Computed values

crystal; space group; method; remark; optical dielectric constant; n; birefringence Δn; electronic zero-frequency reflectivity R(0); high-frequency polarizability α∞ [Å³ per formula unit]; largest ωLO among the polar modes [cm⁻¹]
CrO6TiV; P42nm, No. 102; r²SCAN+U and HSE06; has imaginary modes; 7.39; 2.72; 0.190; 0.214; 14.6; 807